Computed values

Mg2I3Br [C2/m] by r2SCAN+rVV10 → calculated energy gap 3.97 eV